{"formula": "TiVSi", "sg": "Pnma", "xc": "r2SCAN", "ΔE_f [eV/atom]": -0.71}
{"formula": "CrHgNaCl₆", "sg": "P3̄1c", "xc": "r2SCAN+U+rVV10", "ΔE_f [eV/atom]": -1.33}
{"formula": "TiZrLa₂SiGe", "sg": "P222", "case": "(2+2) SL", "xc": "PBEsol", "ΔE_f [eV/atom]": -0.63}
{"formula": "LiAcBe2H8", "sg": "P-3", "xc": "r2SCAN", "ΔE_f [eV/atom]": -0.38}
{"formula": "TiZr₂Mg", "sg": "P4/mmm", "xc": "LAK", "ΔE_f [eV/atom]": 0.01}
{"formula": "Rh₃Ca₂Si₅", "sg": "Ibam", "xc": "r2SCAN", "ΔE_f [eV/atom]": -0.84}
{"formula": "Al₂FePu", "sg": "Cmcm", "xc": "r2SCAN", "ΔE_f [eV/atom]": -0.33}
{"formula": "In₂CaBaI₆", "sg": "R3", "xc": "r2SCAN+rVV10", "ΔE_f [eV/atom]": -1.30}
{"formula": "Al₆Mn₆La", "sg": "Imm2", "xc": "r2SCAN", "ΔE_f [eV/atom]": -0.28}
{"formula": "GaAlZn₃CdNa₂Te₈", "sg": "P1", "xc": "r2SCAN", "ΔE_f [eV/atom]": -0.64}
{"formula": "zinc metagermanate", "sg": "C2/c", "xc": "r2SCAN+D3(BJ)", "remark": "doubtful: it includes the strain energy of another functional's geometry", "ΔE_f [eV/atom]": -1.76}
{"formula": "C₂₈H₂O₁₀N₂₈S₄", "sg": "P1̄", "xc": "HSE06+D3", "ΔE_f [eV/atom]": 0.16}
{"formula": "Gd2FeSbO7", "sg": "Imma", "xc": "r2SCAN+U", "ΔE_f [eV/atom]": -2.75}
{"formula": "AlEuF₅", "sg": "Immm", "xc": "r2SCAN", "ΔE_f [eV/atom]": -3.92}
{"formula": "germanium ditelluride", "sg": "P4₁2₁2", "xc": "r2SCAN", "ΔE_f [eV/atom]": 0.02}
{"formula": "Zr2CoNiSb2", "sg": "I-42d", "xc": "r2SCAN", "ΔE_f [eV/atom]": -0.72}
{"formula": "CaSr₂O₂ClBr", "sg": "I4mm", "xc": "r2SCAN", "ΔE_f [eV/atom]": -2.85}
{"formula": "Ni₆CoMo₂", "sg": "C2/m", "xc": "r2SCAN", "ΔE_f [eV/atom]": 0.05}
{"formula": "Pt₂PdMg₃", "sg": "Cmmm", "xc": "r2SCAN", "ΔE_f [eV/atom]": -0.85}
{"formula": "copper(II) gallate", "sg": "I4₁/amd", "xc": "r2SCAN+U", "ΔE_f [eV/atom]": -1.74, "measured": "CuGa2O4 (Fd-3m): formation enthalpy = -1228 kJ/mol (298 K)"}
{"formula": "Pt₃NaB", "sg": "P6/mmm", "xc": "PBEsol", "ΔE_f [eV/atom]": -0.42}
{"formula": "VNpRbO₆", "sg": "C2", "xc": "r2SCAN", "ΔE_f [eV/atom]": -2.74}
{"formula": "AlRuO4", "sg": "I41md", "xc": "r2SCAN", "ΔE_f [eV/atom]": -1.99}
{"formula": "Li₅N", "sg": "C2/c", "xc": "r2SCAN", "ΔE_f [eV/atom]": -0.28}
{"formula": "Ta4MnPt5", "sg": "P4/mmm", "xc": "r2SCAN", "ΔE_f [eV/atom]": -0.70}
{"formula": "Ni₄Y₂GeAs₃", "sg": "P4̄m2", "xc": "r2SCAN", "remark": "doubtful: it includes the strain energy of another functional's geometry", "ΔE_f [eV/atom]": -0.85}
{"formula": "Sn₅Cu₆Ca₃", "sg": "Immm", "xc": "r2SCAN+rVV10", "ΔE_f [eV/atom]": -0.35}
{"formula": "Al₂ZnPt₅", "sg": "Cmmm", "xc": "LDA", "remark": "doubtful: it includes the strain energy of another functional's geometry", "ΔE_f [eV/atom]": -0.79}
{"formula": "Fe₅Cr₂SiB₂", "sg": "P4/mbm", "xc": "r2SCAN", "ΔE_f [eV/atom]": -0.10}
{"formula": "Sr5In4Al", "sg": "P4/mmm", "xc": "r2SCAN", "ΔE_f [eV/atom]": -0.45}
{"formula": "cubic cesium lead trichloride", "xc": "HSE06", "ΔE_f [eV/atom]": -1.62}
{"formula": "La₂CsCl₈", "sg": "Cmmm", "xc": "r2SCAN+rVV10", "ΔE_f [eV/atom]": -2.51}